Computed values

Task: estimate the DFT-HSE06 result for Li₈TeSe₃O₁₆ [P2, no. 3] (remark: doubtful: it includes the strain energy of another functional's geometry).
Answer: Li₂TeO₄–Li₂SeO₄ mixing energy (P4122 endmembers as reference) 5.577 meV per atom